Computed values

According to r2SCAN, Ge3Pt4TiY2 [P-4m2, #115] has a ρλ figure of merit along the worst transport axis of 26.8 ×10⁻¹⁶ Ω m² and a transport spin polarisation of 5 %.
At the r2SCAN level, Ga2MgPd4Sc [P4/mmm, #123] shows a ρλ figure of merit along the worst transport axis of 10.9 ×10⁻¹⁶ Ω m².
According to r2SCAN, Mo2Nb2Ta [Cmcm, #63] has a ρλ figure of merit along the worst transport axis of 9.89 ×10⁻¹⁶ Ω m².
At the r2SCAN level, Ti2InN [R-3m] shows a ρλ figure of merit along the worst transport axis of 18.2 ×10⁻¹⁶ Ω m².
At the r2SCAN level, Ca2Rh2Sb [C2/c, #15] shows a ρλ figure of merit along the worst transport axis of 67.0 ×10⁻¹⁶ Ω m².
According to r2SCAN, Ir4LaSe8 [R-3m, #166] has a ρλ figure of merit along the worst transport axis of 54.7 ×10⁻¹⁶ Ω m².
At the r2SCAN level, Au5Cs7H2 [Immm, #71] shows a ρλ figure of merit along the worst transport axis of 142 ×10⁻¹⁶ Ω m².
According to r2SCAN, YAg2Sb2 [Cmcm] has a ρλ figure of merit along the worst transport axis of 43.0 ×10⁻¹⁶ Ω m².
According to r2SCAN, MoRuTi6 [I4/mmm, #139] has a ρλ figure of merit along the worst transport axis of 22.3 ×10⁻¹⁶ Ω m².
According to r2SCAN, C3Cl2La3 [P21/c, #14] has a ρλ figure of merit along the worst transport axis of 632 ×10⁻¹⁶ Ω m².
According to r2SCAN, CaSc3Se4 [Cmmm, #65] has a ρλ figure of merit along the worst transport axis of 15.7 ×10⁻¹⁶ Ω m².
At the r2SCAN level, Y3Pd2Ag [P4/mmm] shows a ρλ figure of merit along the worst transport axis of 14.1 ×10⁻¹⁶ Ω m².
At the r2SCAN level, AgAu6Pd [Amm2, #38] shows a ρλ figure of merit along the worst transport axis of 10.8 ×10⁻¹⁶ Ω m².
According to r2SCAN, Fe2Pt8Zn [C2/m, #12] has a ρλ figure of merit along the worst transport axis of 18.4 ×10⁻¹⁶ Ω m² and a transport spin polarisation of 39 %.
At the r2SCAN level, GaTaZr [P4/nmm, #129] shows a ρλ figure of merit along the worst transport axis of 20.7 ×10⁻¹⁶ Ω m².
At the r2SCAN level, AsPt8Y2 [Amm2, #38] shows a ρλ figure of merit along the worst transport axis of 27.4 ×10⁻¹⁶ Ω m².
At the r2SCAN level, B4CaPt6 [P-3m1, #164] shows a ρλ figure of merit along the worst transport axis of 18.9 ×10⁻¹⁶ Ω m².
At the r2SCAN level, Al5AuNi4 [P4/mmm, #123] shows a ρλ figure of merit along the worst transport axis of 11.7 ×10⁻¹⁶ Ω m².
At the r2SCAN+rVV10 level, Ba3PdO [C2/c] shows a ρλ figure of merit along the worst transport axis of 121 ×10⁻¹⁶ Ω m².
According to r2SCAN, LaPtGa2Al4 [P4/mmm] has a ρλ figure of merit along the worst transport axis of 29.9 ×10⁻¹⁶ Ω m².
According to r2SCAN, YbCo6Ge6 [P6/mmm] has a ρλ figure of merit along the worst transport axis of 24.1 ×10⁻¹⁶ Ω m².
At the r2SCAN level, Rh2Zn3 [P4/m] shows a ρλ figure of merit along the worst transport axis of 19.5 ×10⁻¹⁶ Ω m².
According to r2SCAN, Au6BaCa5 [P2/m, #10] has a ρλ figure of merit along the worst transport axis of 13.5 ×10⁻¹⁶ Ω m².
According to r2SCAN, YFeSn2 [P-1] has a ρλ figure of merit along the worst transport axis of 92.4 ×10⁻¹⁶ Ω m².
According to r2SCAN, Zr5Te [C2/m] has a ρλ figure of merit along the worst transport axis of 18.8 ×10⁻¹⁶ Ω m².
According to r2SCAN, BP2Ru3Sc3 [P-62m, #189] has a ρλ figure of merit along the worst transport axis of 198 ×10⁻¹⁶ Ω m².
According to r2SCAN, Mg4Pd5Bi4 [R3m] has a ρλ figure of merit along the worst transport axis of 28.6 ×10⁻¹⁶ Ω m².
According to r2SCAN, B2RuSc [Pnma, #62] has a ρλ figure of merit along the worst transport axis of 28.9 ×10⁻¹⁶ Ω m².
At the r2SCAN level, AcAg2Zn3 [P6/mmm, #191] shows a ρλ figure of merit along the worst transport axis of 13.1 ×10⁻¹⁶ Ω m².
At the r2SCAN+U level, CaLaMn2O6 [Pmn21, #31] shows a ρλ figure of merit along the worst transport axis of 32.4 ×10⁻¹⁶ Ω m² and a transport spin polarisation of 100 %.
At the r2SCAN level, Au2Ca2GaMg3 [Cm, #8] shows a ρλ figure of merit along the worst transport axis of 26.1 ×10⁻¹⁶ Ω m².
At the r2SCAN level, Cu4MnPd3 [I4/mmm, #139] shows a ρλ figure of merit along the worst transport axis of 15.5 ×10⁻¹⁶ Ω m².